crystal	symmetry	method	result	experimental value
erbium trihydride (ErH3)	P3̄c1	r2SCAN	E above hull 0.0 meV atom⁻¹; DOS at the Fermi level 0.006 per eV per atom; band-structure Sommerfeld coefficient γ_band 0.060 mJ/(mol K²); ρ 7.80 g/cm^3	ErH3 (hexagonal, P-3c1): density = 7.6 g/cm³ (approximate)
La₂YPd₄Ge₃	P4̄m2	r2SCAN	E above hull 85 meV atom⁻¹; cohesive energy E_c 4.91 eV/atom; DOS at the Fermi level 0.75 per eV per atom; band-structure Sommerfeld coefficient γ_band 17.6 mJ/(mol K²); ρ 8.03 g/cm^3	-
SrLa₂As₂	P4/mbm	r2SCAN+rVV10	E above hull 82 meV atom⁻¹; cohesive energy E_c 4.69 eV/atom; DOS at the Fermi level 0.37 per eV per atom; band-structure Sommerfeld coefficient γ_band 4.40 mJ/(mol K²); ρ 5.92 g/cm^3	-
CaTiIr₂Al	I4̄m2	r2SCAN	E above hull 25 meV atom⁻¹; cohesive energy E_c 5.76 eV/atom; DOS at the Fermi level 0.53 per eV per atom; band-structure Sommerfeld coefficient γ_band 6.25 mJ/(mol K²); ρ 8.91 g/cm^3; heat of formation with spin-orbit effects included -0.824 eV/atom	-
Y₂Ni₃PtP₄	P4̄m2	r2SCAN	E above hull 93 meV atom⁻¹; cohesive energy E_c 5.18 eV/atom; DOS at the Fermi level 0.35 per eV per atom; band-structure Sommerfeld coefficient γ_band 8.3 mJ/(mol K²); ρ 7.51 g/cm^3; heat of formation with spin-orbit effects included -1.036 eV/atom	-
Fe₃Pt₄Ga	Pmmm	r2SCAN	E above hull 31 meV atom⁻¹; cohesive energy E_c 5.35 eV/atom; DOS at the Fermi level 0.46 per eV per atom; band-structure Sommerfeld coefficient γ_band 8.72 mJ/(mol K²); ρ 14.95 g/cm^3; heat of formation with spin-orbit effects included -0.383 eV/atom	-
Y₂Ga₃Sn	Pmm2	r2SCAN	E above hull 69 meV atom⁻¹; cohesive energy E_c 4.01 eV/atom; DOS at the Fermi level 0.30 per eV per atom; band-structure Sommerfeld coefficient γ_band 4.26 mJ/(mol K²); ρ 6.32 g/cm^3; heat of formation with spin-orbit effects included -0.671 eV/atom	-
SrLaZn2	P4/mmm	r2SCAN	E above hull 45 meV atom⁻¹; cohesive energy E_c 2.42 eV/atom; DOS at the Fermi level 0.66 per eV per atom; band-structure Sommerfeld coefficient γ_band 6.16 mJ/(mol K²); ρ 5.32 g/cm^3	-
WNi₃Pt₁₂	P4/mmm	r2SCAN	E above hull 40 meV atom⁻¹; cohesive energy E_c 5.76 eV/atom; DOS at the Fermi level 1.00 per eV per atom; band-structure Sommerfeld coefficient γ_band 37.9 mJ/(mol K²); ρ 19.26 g/cm^3; heat of formation with spin-orbit effects included -0.121 eV/atom	-
Mn₂NiZn	P4mm	r2SCAN	E above hull 23 meV atom⁻¹; cohesive energy E_c 3.32 eV/atom; DOS at the Fermi level 0.49 per eV per atom; band-structure Sommerfeld coefficient γ_band 4.64 mJ/(mol K²); ρ 7.49 g/cm^3	-
MgRhIn₅	P4/mmm	r2SCAN	E above hull 60 meV atom⁻¹; cohesive energy E_c 2.95 eV/atom; DOS at the Fermi level 0.38 per eV per atom; band-structure Sommerfeld coefficient γ_band 6.23 mJ/(mol K²); ρ 7.39 g/cm^3	-
BaMg₂Ga	P4/nmm	r2SCAN	E above hull 73 meV atom⁻¹; cohesive energy E_c 2.29 eV/atom; DOS at the Fermi level 0.55 per eV per atom; band-structure Sommerfeld coefficient γ_band 5.20 mJ/(mol K²); ρ 3.56 g/cm^3	-
Sc₁₁Cu₄Al₉	Cmmm	r2SCAN	E above hull 2 meV atom⁻¹; cohesive energy E_c 4.30 eV/atom; DOS at the Fermi level 0.58 per eV per atom; band-structure Sommerfeld coefficient γ_band 33.1 mJ/(mol K²); ρ 3.75 g/cm^3	-
Mn₃Rh₄Zn	Pmmm	r2SCAN	E above hull 3 meV atom⁻¹; cohesive energy E_c 4.55 eV/atom; DOS at the Fermi level 0.76 per eV per atom; band-structure Sommerfeld coefficient γ_band 14.40 mJ/(mol K²); ρ 9.70 g/cm^3	-
Ba2Au4ZnIn3	P-4m2	r2SCAN	E above hull 32 meV atom⁻¹; cohesive energy E_c 3.25 eV/atom; DOS at the Fermi level 0.62 per eV per atom; band-structure Sommerfeld coefficient γ_band 14.6 mJ/(mol K²); ρ 9.54 g/cm^3; heat of formation with spin-orbit effects included -0.610 eV/atom	-
Mg2Pt9Ge	P4/mmm	r2SCAN	E above hull 27 meV atom⁻¹; cohesive energy E_c 5.37 eV/atom; DOS at the Fermi level 0.73 per eV per atom; band-structure Sommerfeld coefficient γ_band 20.6 mJ/(mol K²); ρ 17.15 g/cm^3; heat of formation with spin-orbit effects included -0.474 eV/atom	-